fct CoPt / PET-OMat-S (machine-learned potential) / unit cell volume: 26.90 Å³ / number of formula units Z: 1
PbRhF6 (R-3) / SevenNet-l3i5 (machine-learned potential) / unit cell volume (hexagonal axes, 24 atoms): 398.0 Å³ / volume per atom: 16.58 Å³
ZnSi2O5 (P2_1) / r2SCAN / unit cell volume (32 atoms): 424.0 Å³ / volume per atom: 13.25 Å³
ThGeTe (I4/mmm) / PBEsol / unit cell volume (Z = 4): 315.1 Å³